crystal & space group & case & functional & bandgap of the input band structure (HSE06 with SOC) [eV] \\
\hline
GaAlO$_3$ & No. 148 & temperature: 300, bands: hse06, carriers: electrons, doping: 19 & r2SCAN's bands fitted to HSE06's (with spin-orbit coupling) & 6.04 \\
Zn$_3$In$_2$Te$_6$ & No. 5 & temperature: 900, bands: hse06, carriers: electrons, doping: 19 & r2SCAN's bands fitted to HSE06's (with spin-orbit coupling) & 1.50 \\
In$_3$AsSe$_3$ & No. 8 & - & r2SCAN's bands fitted to HSE06's (with spin-orbit coupling) & 0.91 \\
CuBe$_2$GaS$_4$ & No. 121 & - & r2SCAN's bands fitted to HSE06's (with spin-orbit coupling) & 3.40 \\
Cu$_3$AgP$_8$ & No. 1 & temperature: 600, bands: hse06, carriers: holes, doping: 19 & r2SCAN's bands fitted to HSE06's (with spin-orbit coupling) & 1.40 \\
GaBe$_2$AgTe$_4$ & #121 & - & r2SCAN's bands fitted to HSE06's (with spin-orbit coupling) & 1.40 \\